Calculated properties

compound, space group, theory, mean distance from Br to its 4 nearest neighbours [Å]
Li2CaMgBr5Cl, P1, r2SCAN, 2.777